LDA gives AlGaIn2Sb4 in Amm2 a mean atomic volume of 30.8 Å3/atom. r2SCAN gives Au3PdLa2Si4 in P-4m2 a mean imaginary part of the interband dielectric function from 800 to 2500 nm of 25. HSE06 predicts that Li3Ti2Hf in P4/mmm has a frequency of the lowest Γ-point optical mode (negative values denote imaginary frequencies) of 86.19 1/cm. r²SCAN+U predicts that Mo8O21 in Pc has a calculated direct gap Eg^dir of 0.84 eV. r2SCAN gives MnMg4B10 in P6/mmm an incompressibility of 160 GPa. r2SCAN gives Cu3Ca2As4 in Ibam a Cu 3d orbital occupancy per atom of 9.7, a barycentre of the filled part of the Cu 3d band referenced to the Fermi energy of -3.47 eV, an As 4s orbital occupancy per atom of 1.7, a barycentre of the filled part of the As 4s band referenced to the Fermi energy of -11.51 eV, an As 4p orbital occupancy per atom of 4.1 and a barycentre of the filled part of the As 4p band referenced to the Fermi energy of -3.65 eV. PBEsol predicts that the (110) surface plane of Al2IrRu3Ta2 in P4mm (8.7 Å film) has a vacuum work function of 4.74 eV. r2SCAN gives Ti3HfC2Sb2 in P3m1 a shear modulus μ of 53.5 GPa, an E of 143 GPa, a Poisson's ratio (μ) of 0.34, a calculated density of 7.88 g/cm³, a bulk modulus under hydrostatic loading of 147 GPa and an A^U of 2.9.